DFT results

Sb on Ge's site in Rb2GeS3 (C2/m) was studied in r²SCAN+rVV10 with HSE06 band edges, where its unpaired-spin count for q = +1 equals 0.00, its unpaired-spin count for q = 0 equals 1 and its unpaired-spin count for q = -1 equals 0.00.